With DFT-r2SCAN, we obtain for Ti5PtSb2 in I4/mcm a worst-axis resistivity scaling figure of merit ρ_0 × λ of 33.0 ×10⁻¹⁶ Ω m² and a transport spin polarization of 4 %.
Calculations on B1 Ba1 F1 O3 Zn1 in P-6, #174 with HSE06+BSE yield a lowest direct exciton binding energy of 0.598 eV, an energy of the lowest optically active exciton of 5.446 eV and a n at 589 nm including e–h interaction of 1.780.
With r²SCAN+rVV10, we obtain for Bi1 Sn1 Zr1 in P4/nmm, #129 an absorptive part of the interband relative permittivity at 0.5 eV of 21, an absorptive part of the interband relative permittivity at 0.75 eV of 20, an absorptive part of the interband relative permittivity at 1 eV of 16, an absorptive part of the interband relative permittivity at 1.25 eV of 16, an absorptive part of the interband relative permittivity at 1.5 eV of 16 and an absorptive part of the interband relative permittivity at 2 eV of 21.
Calculations on As1 In1 S3 in Cmc21, #36 with r²SCAN+rVV10 yield a dω/dP of the highest-frequency phonon of 3.6 cm-1/GPa, a γ_i of the highest-frequency mode of 0.34, a minimum Grüneisen coefficient of vibrational modes with wavenumbers of at least 50 cm-1 of 0.19 and a B of 32 GPa.
With DFT-HSE06, we obtain for RbBa2Bi3O9 in P-3m1 a calculated band gap including spin-orbit coupling of 0.00 eV.
Calculations on Cr1 N5 P2 in P21/c, #14 with r²SCAN+rVV10 yield a largest atom-resolved magnetic moment of 2.62 μ_B, a magnetic polarization J of 0.00 T and an energy of the lowest non-ferromagnetic order relative to the ferromagnetic state of -196 meV per magnetic atom.
Calculations on Cr1 O6 Rb1 Te1 in P312, #149 with DFT-r2SCAN yield a convex hull distance ΔE_hull of 99 meV/atom, an atomisation energy per atom of 4.17 eV/atom, a volumetric mass density of 4.22 g cm⁻³ and a formation energy per atom including spin-orbit coupling of -1.547 eV/atom.
Calculations on Ba3 Pd2 Zn3 in Cmcm, #63 with DFT-r2SCAN yield a Re ε_r at 633 nm wavelength of -6.3 and an imaginary part of the dielectric function at 633 nm of 12.
With r²SCAN+rVV10, we obtain for Ag1 Bi1 Se3 in Cmcm, #63 a wavelength of the reflectance dip of 690 nm and a reflectance at the dip minimum of 41 %.
Calculations on an Al-on-In antisite defect (Al(In)) in Al3 As4 In1 in P-43m, #215 (in the growth that favours it most) with r²SCAN with HSE06 band edges yield a defect formation energy with E_F halfway between the VBM and CBM of -0.06 eV.
With r²SCAN with HSE06 band edges, we obtain for the Ge vacancy (V(Ge)) in Ag1 Ge1 O5 Sb1 in C2/c, #15 (in the growth that favours it most) a ΔE_f(q = -4) with the Fermi energy at the VBM of 12.23 eV.
With DFT-r2SCAN, we obtain for Al2 Ba1 Mg1 Zn1 in Imm2, #44 a cell volume per atom of 25 Å^3/atom.
Calculations on the hexagonal Mn5Si3 (10-11) surface in P63/mcm, #193 (a half-occupied layer of Mn termination above MnSi, MnSi, MnSi, 2 Mn and MnSi) with DFT-r2SCAN yield a local moment on the manganese atoms nearest the surface of 3.93 μ_B.
With DFT-r2SCAN, we obtain for LuAlO3 (lutetium orthoaluminate) in Imma, #74 an Al–O nearest-neighbor distance of 1.87 Å and a Lu–O nearest-neighbor distance of 2.17 Å.
With DFT-r2SCAN, we obtain for H3 La2 P1 in P-3m1, #164 an effective hole mass parallel to the ab plane of 1.1 mₑ and a c-axis hole effective mass of 1.0 mₑ.
With DFT-r2SCAN, we obtain for the Al3 Ga1 O6 (0001) surface in R-3, #148 (Al termination above 3 O, Al and Al and, on the other side, Ga termination above 3 O) an averaged surface energy E_surf of 1.52 J/m2, an energy of occupied surface states above the valence band maximum of 0.13 eV, an onset of empty surface states below the bulk CB edge of 1.25 eV and an average tensile surface stress (τ_11 + τ_22)/2 of -3.5 N/m.
With DFT-r2SCAN, we obtain for Ba1 Mg1 Mo2 O8 in P-3m1, #164 a shear modulus of 24.4 GPa, a Young's modulus of elasticity of 64.7 GPa, a Poisson's ratio of 0.32, a volumetric mass density of 3.96 g cm⁻³, a bulk modulus of 59.5 GPa and an A_U of 0.44.
Calculations on Fe1 Hf1 V1 in Imma, #74 with DFT-r2SCAN yield a ħω_p (intraband, unscreened) of 3.90 eV, a lowest of the three principal unscreened plasma energies of 3.71 eV, a lowest plasmon energy of 9.20 eV, a localised surface plasmon Q factor (−ε_1/ε_2) for 633 nm light of 0.07, a solar-weighted absorptance of an optically thick sample of 40 % and a VLT (10 nm film) of 16 %.
Calculations on SrAlTaO5 in C2/c with DFT-r2SCAN yield an rms displacement of Ta along the a axis at 298 K of 0.062 Å, a u_rms(Ta) along b at 298 K of 0.059 Å, a square root of the c-axis mean-square displacement (MSD) of Ta at 298 K of 0.061 Å, an rms displacement of O along the a axis at 298 K of 0.088 Å, a u_rms(O) along b at 298 K of 0.075 Å and a square root of the c-axis mean-square displacement (MSD) of O at 298 K of 0.090 Å.
With DFT-r2SCAN, we obtain for B1 Cs1 O8 P2 Zn1 in P-1, #2 a 45 component of the elastic stiffness tensor in Voigt notation of -1.6 GPa, a 46 component of the elastic stiffness tensor in Voigt notation of 2.1 GPa and a 56 component of the elastic stiffness tensor in Voigt notation of -14.9 GPa.
With DFT-PBEsol, we obtain for Ru5Si3 in Cmmm a net spin moment of 0.1 μB/atom.
Calculations on Hf1 Ta1 Te4 in P2/m, #10 with r²SCAN+rVV10 yield an intensity reflection coefficient at 450 nm of 27 %, an intensity reflection coefficient at 550 nm of 25 %, an intensity reflection coefficient at 633 nm of 35 % and an intensity reflection coefficient at 650 nm of 38 %.
With DFT-r2SCAN, we obtain for HfPd in Pm-3m a Re ε_r at 633 nm wavelength of -8.9 and an imaginary part of the dielectric function at 633 nm of 8.8.
With DFT-r2SCAN, we obtain for Ni-Ta-P glass (28 at.% Ta and 16 at.% P, balance Ni) (remark: a learned potential made the glass; this method failed its lab check) a total thermal conductivity κ_tot at 600 K of 8.25 W/(m K).